r2SCAN+rVV10 run on Cu4MnSe4 in #121 finished: unit cell volume = 343.1 Å³, number of formula units Z = 2
MACE-MPA-0+D3(BJ) (machine-learned potential) run on Cd5Hg3SSeTe6 in P1 finished: volume of the unit cell = 527.6 Å³, number of formula units Z = 1
r2SCAN+D3(BJ) run on ordered InSe0.25S0.75 in #8 finished: unit cell volume = 437.6 Å³, number of atoms in the cell = 16
GGA-PBEsol run on Rb2MgFeH6 in #164 finished: conventional cell volume (Z = 1) = 147.0 Å³
PET-OMat-S (machine-learned potential) run on Co6GeSi in #123 finished: unit cell volume = 87.81 Å³, number of formula units Z = 1
Stillinger-Weber (force field) run on Cd3HgTe4 in #160 finished: unit-cell volume (hexagonal axes) = 813.9 Å³, number of formula units Z = 3, volume per atom = 33.91 Å³
r2SCAN+D4 run on C5H6S2Cl2 in #11 finished: unit cell volume (30 atoms) = 381.6 Å³
GGA-PBEsol run on RbBrF2 in #166 finished: unit-cell volume (hexagonal axes) = 322.4 Å³, number of atoms in the cell = 12, volume per atom = 26.86 Å³